crystal; symmetry; case; functional; result
K2P3; Fmmm; -; r2SCAN+rVV10; "elastic stiffness C11 34.3 GPa; elastic stiffness C12 17.9 GPa; elastic stiffness C13 10.3 GPa; elastic stiffness C22 43.3 GPa; elastic stiffness C23 11.7 GPa; elastic stiffness C33 35.2 GPa"
Zn₂SrBaO₂Te₂; No. 156; -; r²SCAN; computed direct gap Eg,dir with spin-orbit coupling included 2.29 eV
CdCrO₆I; No. 149; -; HSE06; net spin moment 0.3 μB/atom
IrPtBi₂O₈; No. 10; -; r²SCAN; "6s orbital population per Bi atom (occupied states) 1.6; barycentre of the filled part of the Bi 6s band referenced to the Fermi energy -8.75 eV; 6p orbital population per Bi atom (occupied states) 1.2; barycentre of the filled part of the Bi 6p band referenced to the Fermi energy -5.09 eV; 5d orbital population per Pt atom (occupied states) 7.6; barycentre of the filled part of the Pt 5d band referenced to the Fermi energy -4.01 eV"
C₁₄H₁₀O₁₀; No. 2; -; r2SCAN+rVV10; "⟨V_Bader⟩(C) 8.1 Å3; ⟨V_Bader⟩(H) 2.6 Å3; ⟨V_Bader⟩(O) 15.6 Å3"
Cd4TeSeS2; I-42m; In on Cd's site, in the growth that favours it most; r2SCAN+rVV10 with HSE06 band edges; ΔHf (EF = E_VBM + Eg/2) -0.37 eV
MoNb₃Ta₄; No. 123; -; r²SCAN; "average Bader charge of Ta 0.07 e; average Bader charge of Nb 0.11 e; average Bader charge of Mo -0.60 e"
Si₅C₃Sn₂; No. 44; -; HSE06; E_f 0.2 eV atom⁻¹